First-principles data

[r2SCAN+D4] Ge5Sb2Te5 (Pm): unit cell volume (Z = 1) = 341.0 Å³
[r2SCAN] Ga-Al-Bi compound GaAlBi2 (P-4m2): unit cell volume = 129.0 Å³, number of formula units Z = 1
[LAK] wurtzite MgTe: unit cell volume = 138.7 Å³, number of atoms in the cell = 4
[CHGNet 0.3.0 (machine-learned potential)] bcc Ni: unit cell volume (2 atoms) = 21.61 Å³